[derived from the RPA on formation and cohesion (on r²SCAN's orbitals)] RaCoF6 [R-3m]: RPA formation energy per F atom = -3.51 eV